First-principles data

crystal & space group & method & density of states at the Fermi energy [per eV per atom] \\
\hline
Ni$_2$HfAs & P6$_3$/mmc & DFT-r2SCAN & 0.68 \\
Be$_{12}$Mo & I4/mmm & DFT-r2SCAN & 0.12 \\